DFT results

compound  symmetry  theory  result
TiTaCoAl3  Amm2  vdW-DF-cx  cell volume 177.3 Å³; number of atoms in the cell 12
orthorhombic PdCuO2  Cmme  r2SCAN+U  conventional cell volume 372.5 Å³; number of formula units Z 8
rhombohedral RhRu2Zr4  R-3m  r2SCAN  conventional cell volume (hexagonal axes) 404.9 Å³; number of atoms in the cell 21
trigonal MgCdTe2  P3m1  PBEsol  unit cell volume (4 atoms) 135.5 Å³
hexagonal AuAcGe  P63/mmc  r2SCAN  unit-cell volume (Z = 2) 155.6 Å³
trigonal Zn6IrCa2  P-3m1  PBEsol  unit cell volume 156.9 Å³; number of atoms in the cell 9; volume per atom 17.43 Å³
cubic Ni2W3N  P4132  r2SCAN  conventional cell volume 290.6 Å³; number of atoms in the cell 24
monoclinic CdPb5Se6  C2/m  HSE06  unit cell volume (Z = 2) 680.4 Å³